First-principles data

## Ru2 Si2 U1 (I4/mmm)
PBE0 results
cell volume V: 164.6 Å³
number of atoms in the cell: 10

## Cr1 Cs2 F6 In1 (Fm3̄m)
r2SCAN+U results
cell volume V: 757.6 Å³
number of formula units Z: 4

## Hg3 Mg1 S2 Te2 (Pm)
SevenNet-l3i5 (machine-learned potential) results
cell volume V (8 atoms): 247.2 Å³

## hcp platinum
EAM (force field) results
cell volume V (2 atoms): 30.48 Å³
volume per atom: 15.24 Å³

## Ag3 Br2 Cl2 Cu1 (R3̄m)
PET-OMAD-S (machine-learned potential) results
cell volume V (hexagonal axes, 24 atoms): 486.1 Å³

## Ag1 Au3 In5 (I4̄m2)
PET-OMat-S (machine-learned potential) results
cell volume V: 433.1 Å³
number of formula units Z: 2
volume per atom: 24.06 Å³

## Sr2Ca2Zn3 (R-3m)
optPBE-vdW results
cell volume V (hexagonal axes, Z = 3): 653.7 Å³

## Na1 P1 Zn1 (P6̄m2)
DFT (r2SCAN) results
cell volume V (3 atoms): 61.76 Å³
volume per atom: 20.59 Å³

## Mo1 Si1 W1 (P6̄2m)
DFT (r2SCAN) results
cell volume V (9 atoms): 131.3 Å³
volume per atom: 14.59 Å³

## Ga2 Mg1 Sb2 (R3̄m)
MACE-MPA-0 (machine-learned potential) results
cell volume V (hexagonal axes): 406.2 Å³
number of formula units Z: 3
volume per atom: 27.08 Å³

## CdHg3Te4 (P-43m)
DFT (PBEsol) results
cell volume V: 276.2 Å³
number of formula units Z: 1
volume per atom: 34.52 Å³

## Ag1 N1 Sc3 (Pm3̄m)
DFT (r2SCAN) results
cell volume V (5 atoms): 86.45 Å³
volume per atom: 17.29 Å³

## Al1 In5 Sb6 (P31m)
hybrid DFT (HSE06) results
cell volume V: 407.7 Å³
number of atoms in the cell: 12

## InGaAlAs3 (P3m1)
PET-OMat-S (machine-learned potential) results
cell volume V (Z = 1): 153.6 Å³

## Mg (magnesium) (Cmcm)
DFT (PBE) results
cell volume V (4 atoms): 91.50 Å³

## As2 Bi3 Sb1 Y6 (C2/m)
DFT (PBEsol) results
cell volume V: 665.4 Å³
number of formula units Z: 2

## SrTiIr (P4/nmm)
DFT (r2SCAN) results
cell volume V: 154.7 Å³
number of formula units Z: 2

## N3 Nb1 Ta1 V1 (Amm2)
DFT (r2SCAN) results
cell volume V (12 atoms): 121.6 Å³

## Pb1 Si5 Sn2 (Cmm2)
DFT (r2SCAN) results
cell volume V: 409.1 Å³
number of atoms in the cell: 16

## CuF₃ (copper(III) fluoride) (C2/m)
MACE-MPA-0+D3(BJ) (machine-learned potential) results
cell volume V: 206.9 Å³
number of atoms in the cell: 16

## CoPdPt2 (P4/mmm)
DFT (r2SCAN) results
cell volume V: 56.84 Å³
number of atoms in the cell: 4

## C1 N3 Nb4 Ru4 (Amm2)
DFT (PBEsol) results
cell volume V: 283.6 Å³
number of formula units Z: 2

## Cl4 Ge1 Sn1 (C2/m)
r2SCAN+rVV10 results
cell volume V: 327.4 Å³
number of formula units Z: 2
volume per atom: 27.28 Å³

## Mg8Zr2As3Se7 (P-6m2)
DFT-LDA results
cell volume V: 392.8 Å³
number of formula units Z: 1